CaZnGe₂ [P2₁/m]
functional: r2SCAN meta-GGA
magnitude of the Zn quadrupole coupling constant: 9.99 MHz
highest ν_NQR(Zn): 2.80 MHz

(Ta₂O₅)₀.₅₄₇(Al₂O₃)₀.₁₆₂(HfO₂)₀.₂₉₁ glass
functional: r²SCAN+rVV10
remark: a learned potential made the glass
glass-limit thermal conductivity at room temperature from Cahill's formula: 0.84 W/mK
Cahill-Pohl minimum thermal conductivity at high temperature: 0.92 W/mK
longitudinal speed of sound: 4.34 km s⁻¹
transverse elastic wave velocity: 2.41 km s⁻¹

(211)-oriented Ba₂ZnN₂ surface [I4/mmm]
functional: r2SCAN meta-GGA
surface energy: 0.5 J/m²

TlGdSe2 [R-3m]
functional: r²SCAN+rVV10
magnetization M: 0.0 μB/atom

Ti₂NbSi [Cmcm]
functional: r2SCAN meta-GGA
ΔEf: -0.5 eV per atom

Mn₂FeCo [Amm2], +1% (001) biaxial strain
functional: r2SCAN meta-GGA
near-Fermi-level density of states (DOS, window half-width ≈ 0.2 eV): 1.277 states/eV per atom
half-trace of the in-plane stress tensor (compression negative): 5.502 GPa

Rb₂SnCl₂F₂ [I4/mmm]
functional: r²SCAN+rVV10
ab-plane effective electron mass: 0.51 m0
electron effective mass along [001]: 1.5 m0

Ba₄AsPO [Cmcm]
functional: r²SCAN+rVV10
ΔEf: -1.8 eV per atom